Formula; Theory; Remark; Electron barrier [eV]; Hole barrier [eV]
YNi on 6H-SiC(000-1); r2SCAN with HSE06 band edges; this method failed its lab check; 1.45; 1.46
VRh3(110) [Pm-3m]/HfSiO4(101) [I41/amd] stack; r2SCAN+rVV10 with HSE06 band edges; this method failed a lab check: a barrier's change between two metals on one substrate; 3.27; 4.02